Computed values

Within r2SCAN+rVV10, Sc2CaTe4 (#10) (at a temperature of 300 K) is found to have a frequency at 50% cumulative lattice thermal conductivity of 49 cm^-1 and a frequency at 90% cumulative lattice thermal conductivity of 112 cm^-1.

Cu3Sm3Sb4 (#220) (at a temperature of 600 K) was studied in r²SCAN, where its frequency at 50% cumulative lattice thermal conductivity equals 41 cm^-1 and its frequency at 90% cumulative lattice thermal conductivity equals 116 cm^-1.

Zn2CuBa2P3 (#194) (at a temperature of 300 K) was studied in r²SCAN, where its frequency at 50% cumulative lattice thermal conductivity equals 55 cm^-1 and its frequency at 90% cumulative lattice thermal conductivity equals 102 cm^-1.

strontium arsenide (#62) (at a temperature of 600 K) was studied in r2SCAN+rVV10, where its frequency at 50% cumulative lattice thermal conductivity equals 42 cm^-1 and its frequency at 90% cumulative lattice thermal conductivity equals 115 cm^-1.

Within r²SCAN, B19 RhMo (at a temperature of 300 K) is found to have a frequency at 50% cumulative lattice thermal conductivity of 142 cm^-1 and a frequency at 90% cumulative lattice thermal conductivity of 188 cm^-1.

Within r2SCAN+rVV10, GeSiSe3 (#12) (at a temperature of 600 K) is found to have a frequency at 50% cumulative lattice thermal conductivity of 54 cm^-1 and a frequency at 90% cumulative lattice thermal conductivity of 137 cm^-1.

Within r²SCAN, RbInSe2O6 (#62) (at a temperature of 300 K) is found to have a frequency at 50% cumulative lattice thermal conductivity of 41 cm^-1 and a frequency at 90% cumulative lattice thermal conductivity of 138 cm^-1.

AlY3O6 (#36) (at a temperature of 300 K) was studied in r²SCAN, where its frequency at 50% cumulative lattice thermal conductivity equals 70 cm^-1 and its frequency at 90% cumulative lattice thermal conductivity equals 203 cm^-1.

Ti3NiZnMgO9 (#143) (at a temperature of 300 K) was studied in r2SCAN+U, where its frequency at 50% cumulative lattice thermal conductivity equals 77 cm^-1 and its frequency at 90% cumulative lattice thermal conductivity equals 154 cm^-1.

Within r²SCAN, BiMgO5P (#14) (at a temperature of 600 K) is found to have a frequency at 50% cumulative lattice thermal conductivity of 45 cm^-1 and a frequency at 90% cumulative lattice thermal conductivity of 264 cm^-1.

Ga3SiCN3 (#6) (at a temperature of 300 K) was studied in r²SCAN, where its frequency at 50% cumulative lattice thermal conductivity equals 81 cm^-1 and its frequency at 90% cumulative lattice thermal conductivity equals 187 cm^-1.

Within r²SCAN, kotoite-type magnesium orthoborate (at a temperature of 600 K) is found to have a frequency at 50% cumulative lattice thermal conductivity of 131 cm^-1 and a frequency at 90% cumulative lattice thermal conductivity of 282 cm^-1.

gallium(II) sulfide (#166) (at a temperature of 600 K) was studied in r2SCAN+rVV10, where its frequency at 50% cumulative lattice thermal conductivity equals 69 cm^-1 and its frequency at 90% cumulative lattice thermal conductivity equals 138 cm^-1.

Within r²SCAN, ZrCa2O4 (#55) (at a temperature of 600 K) is found to have a frequency at 50% cumulative lattice thermal conductivity of 93 cm^-1 and a frequency at 90% cumulative lattice thermal conductivity of 278 cm^-1.

lanthanum niobate (#13) (at a temperature of 600 K) was studied in r²SCAN, where its frequency at 50% cumulative lattice thermal conductivity equals 73 cm^-1 and its frequency at 90% cumulative lattice thermal conductivity equals 435 cm^-1.

Within r²SCAN, ordered LaIn0.5Ga0.5O3 (#14) (at a temperature of 300 K) is found to have a frequency at 50% cumulative lattice thermal conductivity of 56 cm^-1 and a frequency at 90% cumulative lattice thermal conductivity of 183 cm^-1.

Within r2SCAN+U, ordered Mg0.75Zn0.25V2O4 (#5) (at a temperature of 300 K) is found to have a frequency at 50% cumulative lattice thermal conductivity of 75 cm^-1 and a frequency at 90% cumulative lattice thermal conductivity of 132 cm^-1.

Within r²SCAN, MgCu2SiS4 (#121) (at a temperature of 600 K) is found to have a frequency at 50% cumulative lattice thermal conductivity of 40 cm^-1 and a frequency at 90% cumulative lattice thermal conductivity of 124 cm^-1.

Within r²SCAN, MnCaSe2 (#166) (at a temperature of 600 K) is found to have a frequency at 50% cumulative lattice thermal conductivity of 72 cm^-1 and a frequency at 90% cumulative lattice thermal conductivity of 147 cm^-1.

Ba3MgRh2O9 (P63/mmc) (at 300 K) was studied in r²SCAN, where its frequency at 50% cumulative lattice thermal conductivity equals 54 cm^-1 and its frequency at 90% cumulative lattice thermal conductivity equals 164 cm^-1.

YHSe (#187) (at a temperature of 300 K) was studied in r²SCAN, where its frequency at 50% cumulative lattice thermal conductivity equals 113 cm^-1 and its frequency at 90% cumulative lattice thermal conductivity equals 159 cm^-1.

Ir2Ag3LiO6 (#12) (at a temperature of 300 K) was studied in r²SCAN, where its frequency at 50% cumulative lattice thermal conductivity equals 56 cm^-1 and its frequency at 90% cumulative lattice thermal conductivity equals 161 cm^-1.

Within r2SCAN+U, barbosalite (Fe3P2O10H2) (at a temperature of 300 K) is found to have a frequency at 50% cumulative lattice thermal conductivity of 71 cm^-1 and a frequency at 90% cumulative lattice thermal conductivity of 183 cm^-1.

molybdenum triiodide (#193) (at a temperature of 300 K) was studied in r2SCAN+U+rVV10, where its frequency at 50% cumulative lattice thermal conductivity equals 27 cm^-1 and its frequency at 90% cumulative lattice thermal conductivity equals 110 cm^-1.

Within r²SCAN, Mg3BaGeN4 (#8) (at a temperature of 600 K) is found to have a frequency at 50% cumulative lattice thermal conductivity of 64 cm^-1 and a frequency at 90% cumulative lattice thermal conductivity of 324 cm^-1.

CrZnP2O7 (#2) (at a temperature of 300 K) was studied in r2SCAN+U, where its frequency at 50% cumulative lattice thermal conductivity equals 71 cm^-1 and its frequency at 90% cumulative lattice thermal conductivity equals 257 cm^-1.

Within r²SCAN, Zn(IO3)2 (P21) (at 600 K) is found to have a frequency at 50% cumulative lattice thermal conductivity of 39 cm^-1 and a frequency at 90% cumulative lattice thermal conductivity of 129 cm^-1.

Within r2SCAN+U, groatite (NaCaMn2H2P3O12) (at a temperature of 600 K) is found to have a frequency at 50% cumulative lattice thermal conductivity of 61 cm^-1 and a frequency at 90% cumulative lattice thermal conductivity of 234 cm^-1.

Within r²SCAN, AlGaMgO4 (#91) (at a temperature of 600 K) is found to have a frequency at 50% cumulative lattice thermal conductivity of 88 cm^-1 and a frequency at 90% cumulative lattice thermal conductivity of 157 cm^-1.

double perovskite barium nickel tungstate (at a temperature of 300 K) was studied in r2SCAN+U, where its frequency at 50% cumulative lattice thermal conductivity equals 74 cm^-1 and its frequency at 90% cumulative lattice thermal conductivity equals 323 cm^-1.

Within r²SCAN, SrLu2O4 (Pnma) (at 300 K) is found to have a frequency at 50% cumulative lattice thermal conductivity of 61 cm^-1 and a frequency at 90% cumulative lattice thermal conductivity of 148 cm^-1.

Within r²SCAN, VSrTeO6 (#163) (at a temperature of 600 K) is found to have a frequency at 50% cumulative lattice thermal conductivity of 62 cm^-1 and a frequency at 90% cumulative lattice thermal conductivity of 206 cm^-1.